- PbSr3Te4 in Pmmm: r2SCAN r2SCAN band gap without spin-orbit coupling 1.98 eV
- K2Se3 in Cmc21: r2SCAN and r2SCAN+rVV10 (remark: signs depend on the cell's orientation) EO coefficient r33 33.7 pm/V, EO coefficient r51 28.9 pm/V, EO coefficient r13 23.3 pm/V, EO coefficient r23 2.93 pm/V, EO coefficient r42 2.70 pm/V
- IrCe6Br10 in P-1: r2SCAN+U energy above the convex hull 0.0 meV per atom, density ρ 4.96 g/cm^3
- AlAg4Mg2Ba in R-3m: r2SCAN density of states at the Fermi level 0.53 per eV per atom
- MnCaO3 in I4/mcm: r2SCAN+U valence-band separation Ev1 − Ev2 within the VBM spin channel 0.00 eV
- VTe2 in R3m: rVV10 net spin moment 0.31 μB per atom
- Sn2Cr in Fddd: r2SCAN imaginary dielectric function ε2 (interband only) at 0.5 eV 102, imaginary dielectric function ε2 (interband only) at 0.75 eV 78, imaginary dielectric function ε2 (interband only) at 1 eV 56, imaginary dielectric function ε2 (interband only) at 1.25 eV 49, imaginary dielectric function ε2 (interband only) at 1.5 eV 38, imaginary dielectric function ε2 (interband only) at 2 eV 28
- La2Na2Se3S in Cm: r2SCAN static εr 14.0
- V2CaO6(110) in C2/c, 14.0 Å slab: HSE12 surface electron affinity 3.10 eV
- Au2PdMn2 in C2/m: r2SCAN net spin moment 0.00 μB per atom
- AlAs/In0.4375Al0.5625P on GaAs(110): HSE06 + SOC ΔEv (AlAs relative to In0.4375Al0.5625P) 0.265 eV, calculated band gap Eg of AlAs 1.969 eV, calculated band gap Eg of In0.4375Al0.5625P 2.196 eV
- CaMgSe2 in R-3m: r2SCAN+rVV10 cell volume per atom 22.9 Å³/atom
- PtRhBa2 in R3m: r2SCAN+rVV10 barium 5d density of states at the Fermi energy per eV per barium atom 0.27, rhodium 4d density of states at the Fermi energy per eV per rhodium atom 0.16, platinum 5d density of states at the Fermi energy per eV per platinum atom 0.078
- LiLa2TaO6 in P21/c, at 300 K: r2SCAN median phonon mean free path for heat conduction 20 nm, v_median of heat-carrying phonons 2.4 km/s, median lifetime of heat-carrying phonons 5.5 ps
- AgSr2 in C2/m, Ba_Sr (3-fold site), sublattice concentration 1/24: r2SCAN substitutional energy 0.10 eV
- NbScO4 in Pnc2, W_Nb: r2SCAN with HSE06 band edges unpaired-spin count for q = +1 0.00, unpaired-spin count for q = 0 1
- Mn2MgSe3 in Immm: r2SCAN elastic constant C44 41.4 GPa, elastic constant C55 43.3 GPa, elastic constant C66 41.8 GPa
- a-Se0.39S0.38As0.23: r2SCAN (remark: a learned potential made the glass) zero-frequency dielectric constant 9.31
- CuPd9Sb2 in P4/mmm: r2SCAN reflectivity at 450 nm 62 %, reflectivity at 550 nm 64 %, reflectivity at 633 nm 65 %, reflectivity at 650 nm 65 %
- GaCaBaF7 in P2/c, electron transport: r2SCAN + SOC Seebeck coefficient at 600 K and a carrier concentration of 1e+18 cm⁻³ -516 uV/K, Seebeck coefficient at 600 K and a carrier concentration of 1e+19 cm⁻³ -320 uV/K, Seebeck coefficient at 600 K and a carrier concentration of 1e+20 cm⁻³ -136 uV/K
- PbRb4O3 in Pbca: r2SCAN CBM effective mass 0.93 m_0
- Pnma NiGe(101) on Cmcm ScSi(111): r2SCAN+rVV10 W_sep 2.84 J/m², shortest distance across the interface 2.19 Å, CPD 0.56 eV
- C2N2Te in Cmce: PBE0-1/3 calculated bandgap energy 5.70 eV
- PtMg2Si in P6_3/mmc: r2SCAN N(EF) with SOC 0.20 per eV per atom, E_coh (SOC) 3.96 eV per atom
- PbGe(PO4)2 in C2/c, (100) surface, ending in half a plane of Pb over O, from the bulk band edges: r2SCAN surface electron affinity 1.34 eV
- BaZn2Sb2 in Pnma, (010) surface, 6.7 Å film: r2SCAN mean nearest-neighbour distance 2.797 Å, film thickness measured between the outermost atomic centers 4.898 Å, shortest interatomic distance 2.607 Å
- FeCsBP3O11 in Pnma: r2SCAN+U net spin moment 0.00 μB per atom
- Mg5LaBa4 in P4/mmm: r2SCAN saturation magnetization 0.007 T, spin polarization P at the Fermi energy -5 %
- C6H6N2OS2 in P2_1: r2SCAN+rVV10 elastic constant C46 2.8 GPa
- In2Zn5Te8 in I-4m2: r2SCAN+rVV10 shear modulus 21.1 GPa, tensile modulus 54.1 GPa, Poisson ratio (ν) 0.28, density ρ 5.70 g/cm^3, bulk modulus B 41.5 GPa, elastic anisotropy index Aᵁ 0.75
- LiKSb2S4 in Cmcm: r2SCAN Bader partial charge averaged over K sites 0.83 e, Bader partial charge averaged over Li sites 0.87 e, Bader partial charge averaged over Sb sites 1.28 e, Bader partial charge averaged over S sites -1.07 e
- AuCuTe3 in C2/c: r2SCAN net spin moment 0.00 μB per atom